Calculated properties

intermetallic Mg3PdZn2 (Cmmm)
functional: r2SCAN
mean Bader basin volume V_Bader of Mg: 6.0 Å³
mean Bader basin volume V_Bader of Pd: 29.9 Å³
mean Bader basin volume V_Bader of Zn: 26.0 Å³

Mg2Cr2O7 (magnesium chromium oxide) (C2/m), (110) slab, 14.8 Å film
functional: r2SCAN+rVV10
largest single-site spin moment (m_max): 1.452 μB